First-principles data

With HSE, we obtain for beta-cristobalite-type germania in I-42d a unit cell volume (Z = 4) of 199.0 Å³.